Crystal	Functional	Work of separation W_sep [J m-2]	Shortest cross-interface distance d_min [Å]	Interfacial dipole [eV]
tetragonal magnesium germanium phosphide (110)/cubic aluminum phosphide (110) interface	r2SCAN+rVV10	2.01	2.33	-0.32